perovskite dysprosium orthogallate | r²SCAN | electron density-of-states effective mass 0.45 m_e | effective density of states for electrons at T = 300 K 7.5e+18 cm⁻³ | energy of the next conduction band above the lowest one 1.85 eV
BaPtP2O7 [Pnma, #62] | r²SCAN | electron density-of-states effective mass 9.2 m_e | effective density of states for electrons at T = 300 K 7e+20 cm⁻³ | energy of the next conduction band above the lowest one 0.00 eV | hole mass 0.56 m_e | m_h* (DOS) 5.5 m_e | VB effective density of states at 300 K 3.2e+20 cm⁻³
GdCd4O(BO3)3 [Cm, #8] | r²SCAN | electron density-of-states effective mass 0.40 m_e | effective density of states for electrons at T = 300 K 6.4e+18 cm⁻³ | energy difference from the first conduction band to the next with the same spin 1.84 eV | hole mass 2.9 m_e | m_h* (DOS) 3.4 m_e | VB effective density of states at 300 K 1.6e+20 cm⁻³
Fr2RbBr3 [P-3m1, #164] | r²SCAN+rVV10 | electron density-of-states effective mass 0.35 m_e | effective density of states for electrons at T = 300 K 5.2e+18 cm⁻³ | energy of the next conduction band above the lowest one 1.32 eV | hole mass 5.8 m_e | m_h* (DOS) 17 m_e | VB effective density of states at 300 K 1.8e+21 cm⁻³